{"formula": "Al0.1875Ga0.8125N/In0.125Al0.4375Ga0.4375N on GaN(0001)", "xc": "HSE06 + spin-orbit coupling", "remark": "this method failed a lab check: barrier for holes", "Ev(first layer) - Ev(second layer) [eV]": 0.057}
{"formula": "β-Ga2O3/β-Al1.5In0.5O3 on β-Al1.5In0.5O3(−201)", "xc": "a dielectric-dependent hybrid + spin-orbit coupling", "remark": "this method failed a lab check: barrier for holes", "Ev(first layer) - Ev(second layer) [eV]": 0.071}
{"formula": "Cd₀.₁₈₇₅Mg₀.₈₁₂₅S₀.₅Te₀.₅/GaP₀.₁₂₅Sb₀.₈₇₅ heterostructure on a (110) GaP₀.₁₂₅Sb₀.₈₇₅ substrate", "xc": "HSE06 + spin-orbit coupling", "Ev(first layer) - Ev(second layer) [eV]": -1.601, "theoretical bandgap of the first layer [eV]": 2.552, "theoretical bandgap of the second layer [eV]": 0.671}
{"formula": "YInO₃/KTaO₃ heterostructure on a (001) KTaO₃ substrate", "xc": "a dielectric-dependent hybrid + spin-orbit coupling", "Ev(first layer) - Ev(second layer) [eV]": 0.185, "theoretical bandgap of the first layer [eV]": 4.828, "theoretical bandgap of the second layer [eV]": 3.775}
{"formula": "MgSe/In₀.₆₂₅Al₀.₃₇₅As heterostructure on a (110) InP substrate", "xc": "HSE06 + spin-orbit coupling", "Ev(first layer) - Ev(second layer) [eV]": -1.802, "theoretical bandgap of the first layer [eV]": 3.533, "theoretical bandgap of the second layer [eV]": 1.162}
{"formula": "In₀.₀₆₂₅Al₀.₉₃₇₅N/AlN heterostructure on a (0001) AlN substrate", "xc": "HSE06 + spin-orbit coupling", "remark": "this method failed a lab check: barrier for holes", "Ev(first layer) - Ev(second layer) [eV]": 0.182}
{"formula": "Zn₀.₈₇₅Cd₀.₁₂₅S₀.₁₂₅Se₀.₈₇₅/Al₀.₅₆₂₅Ga₀.₄₃₇₅As heterostructure on a (110) GaAs substrate", "xc": "HSE06 + spin-orbit coupling", "Ev(first layer) - Ev(second layer) [eV]": -0.711, "theoretical bandgap of the first layer [eV]": 2.223, "theoretical bandgap of the second layer [eV]": 1.943}
{"formula": "In₀.₀₆₂₅Al₀.₇₅Ga₀.₁₈₇₅N/GaN heterostructure on a (0001) GaN substrate", "xc": "HSE06 + spin-orbit coupling", "remark": "this method failed a lab check: barrier for holes", "Ev(first layer) - Ev(second layer) [eV]": -0.440}
{"formula": "LaAl₀.₅Y₀.₅O₃/La₀.₅Bi₀.₅ScO₃ heterostructure on a (001) LaInO₃ substrate", "xc": "a dielectric-dependent hybrid + spin-orbit coupling", "Ev(first layer) - Ev(second layer) [eV]": -0.638, "theoretical bandgap of the first layer [eV]": 6.503, "theoretical bandgap of the second layer [eV]": 3.857}
{"formula": "β-Al₀.₂₅Ga₁.₇₅O₃/β-AlGaO₃ heterostructure on a (010) β-Al₀.₅Ga₁.₅O₃ substrate", "xc": "a dielectric-dependent hybrid + spin-orbit coupling", "remark": "this method failed a lab check: barrier for holes", "Ev(first layer) - Ev(second layer) [eV]": 0.0299}
{"formula": "K₀.₅Na₀.₅NbO₃/CaZrO₃ heterostructure on a (001) KTa₀.₂₅Nb₀.₇₅O₃ substrate", "xc": "a dielectric-dependent hybrid + spin-orbit coupling", "Ev(first layer) - Ev(second layer) [eV]": 0.494, "theoretical bandgap of the first layer [eV]": 2.956, "theoretical bandgap of the second layer [eV]": 6.174}
{"formula": "In₀.₂₅Al₀.₇₅N/In₀.₀₆₂₅Al₀.₀₆₂₅Ga₀.₈₇₅N heterostructure on a (0001) GaN substrate", "xc": "HSE06 + spin-orbit coupling", "remark": "this method failed a lab check: barrier for holes", "Ev(first layer) - Ev(second layer) [eV]": -0.290}
{"formula": "Al₀.₃₁₂₅Ga₀.₆₈₇₅As₀.₂₅Sb₀.₇₅/In₀.₉₃₇₅Ga₀.₀₆₂₅As heterostructure on a (110) In₀.₉₃₇₅Ga₀.₀₆₂₅As substrate", "xc": "HSE06 + spin-orbit coupling", "Ev(first layer) - Ev(second layer) [eV]": 0.390, "theoretical bandgap of the second layer [eV]": 0.316}
{"formula": "Si0.75Ge0.15625Sn0.09375/Ge on Si0.34375Ge0.65625(001)", "xc": "HSE06 + spin-orbit coupling", "Ev(first layer) - Ev(second layer) [eV]": -0.488, "theoretical bandgap of the first layer [eV]": 0.811, "theoretical bandgap of the second layer [eV]": 0.697}
{"formula": "SrZr₀.₂₅Ti₀.₇₅O₃/AgSbO₃ heterostructure on a (001) SrTiO₃ substrate", "xc": "a dielectric-dependent hybrid + spin-orbit coupling", "Ev(first layer) - Ev(second layer) [eV]": -0.504, "theoretical bandgap of the first layer [eV]": 3.737, "theoretical bandgap of the second layer [eV]": 0.999}
{"formula": "Zn₀.₉₃₇₅Cd₀.₀₆₂₅S₀.₃₇₅Se₀.₆₂₅/Ge₀.₉₆₈₇₅Sn₀.₀₃₁₂₅ heterostructure on a (110) Ge substrate", "xc": "HSE06 + spin-orbit coupling", "Ev(first layer) - Ev(second layer) [eV]": -1.746, "theoretical bandgap of the first layer [eV]": 2.372, "theoretical bandgap of the second layer [eV]": 0.579}